compound, symmetry, functional, result, observed
perovskite-type LuRh3B, -, PBE, density ρ 11.31 g/cc; energy relative to competing phases -53 meV per atom; cohesive energy 6.31 eV per atom; DOS at the Fermi level 0.76 per eV per atom, -
IrTeBr, Pmmn, r²SCAN+D4, density ρ 8.63 g/cc; energy relative to competing phases 31 meV per atom, -
Na2BeSnS4, I-42m, r²SCAN, density ρ 3.12 g/cc; energy relative to competing phases 104 meV per atom; cohesive energy 3.61 eV per atom, -
manganese ditelluride, R-3m, r²SCAN+rVV10, density ρ 5.94 g/cc; energy relative to competing phases 47 meV per atom; cohesive energy 3.19 eV per atom; DOS at the Fermi level 0.46 per eV per atom, MnTe2 (Pa-3): density = 6.15 g/cm³ (from lattice constant)
HoCrWO6, Pna21, r²SCAN+U, density ρ 8.08 g/cc; energy relative to competing phases -20 meV per atom, -
Ta2BS2, P-3m1, r²SCAN, density ρ 8.47 g/cc; energy relative to competing phases 45 meV per atom; cohesive energy 6.66 eV per atom; DOS at the Fermi level 0.26 per eV per atom, -
D022 VAl3, I4/mmm, r²SCAN, density ρ 3.79 g/cc; energy relative to competing phases -109 meV per atom; cohesive energy 4.20 eV per atom; DOS at the Fermi level 0.17 per eV per atom, -
KBS2O8, C2, r²SCAN, density ρ 2.57 g/cc; energy relative to competing phases 53 meV per atom; cohesive energy 4.69 eV per atom, -
LiFe2Ni6Ge4, P6/mmm, r²SCAN, density ρ 7.69 g/cc; energy relative to competing phases 73 meV per atom; cohesive energy 4.36 eV per atom; DOS at the Fermi level 0.40 per eV per atom, -
Hf2PI2, R-3m, optB86b-vdW, density ρ 8.22 g/cc; DOS at the Fermi level 0.25 per eV per atom, -
carbon dioxide-V, -, r²SCAN, density ρ 3.199 g/cc; average nearest-neighbor distance 1.394 angstrom; a-axis length 3.920 angstrom; c lattice constant 5.946 angstrom; mean C-site bond distance (CN = 4) 1.394 angstrom, "CO2 (solid, Pa-3): density = 1.56 g/cm³ (solid)"
perovskite BaZrS3, Pnma, r²SCAN, density ρ 4.29 g/cc; energy relative to competing phases -26 meV per atom; cohesive energy 5.46 eV per atom, -
Mg2Ni3Ga, P63/mmc, r²SCAN, density ρ 6.04 g/cc; cohesive energy 3.69 eV per atom; DOS at the Fermi level 0.45 per eV per atom, -
Eu2AuAs, R-3m, PBE, density ρ 8.04 g/cc; energy relative to competing phases 84 meV per atom; cohesive energy 3.47 eV per atom; DOS at the Fermi level 1.24 per eV per atom, -
LiAgB2O4, P-1, r²SCAN+rVV10, density ρ 4.14 g/cc; cohesive energy 5.70 eV per atom, -
vacancy-ordered double perovskite K2PdCl6, Fm-3m, r²SCAN+rVV10, density ρ 2.96 g/cc; energy relative to competing phases -117 meV per atom; cohesive energy 3.04 eV per atom, -
Li2OsPt, P-6m2, r²SCAN, density ρ 12.22 g/cc; energy relative to competing phases 205 meV per atom; cohesive energy 4.45 eV per atom; DOS at the Fermi level 0.44 per eV per atom, -
Y8As3I8, R-3m, PBE, density ρ 4.73 g/cc; energy relative to competing phases 26 meV per atom; cohesive energy 4.15 eV per atom; DOS at the Fermi level 0.32 per eV per atom, -
La2Zn15Ga2, R-3m, r²SCAN, density ρ 7.43 g/cc; cohesive energy 2.17 eV per atom; DOS at the Fermi level 0.21 per eV per atom, -
low-temperature 4H-strontium manganite, -, PBEsol, density ρ 5.59 g/cc, -
LaLu3IrAu3, Pm, r²SCAN, density ρ 13.04 g/cc; cohesive energy 5.20 eV per atom; DOS at the Fermi level 0.60 per eV per atom, -
KAuC2, P4/mmm, r²SCAN, density ρ 4.60 g/cc; energy relative to competing phases 309 meV per atom; cohesive energy 4.75 eV per atom, -
U2Ni3B, P63/mmc, r²SCAN, density ρ 13.79 g/cc; energy relative to competing phases 142 meV per atom; cohesive energy 5.39 eV per atom; DOS at the Fermi level 0.92 per eV per atom, -
Ac6RuI10, P-1, r²SCAN+rVV10, density ρ 5.91 g/cc; energy relative to competing phases 25 meV per atom; cohesive energy 4.09 eV per atom; DOS at the Fermi level 0.00 per eV per atom, -